{"compound": "YScO3", "space_group": "P63cm", "system": "Mg on Y's site, site 4b at 1/3 2/3 0.04", "method": "r2SCAN with HSE06 band edges", "remark": "further charges may be stable", "number of singly occupied orbitals in the +1 charge state": 0.00, "number of singly occupied orbitals in the 0 charge state": 1, "number of singly occupied orbitals in the -1 charge state": 0.00}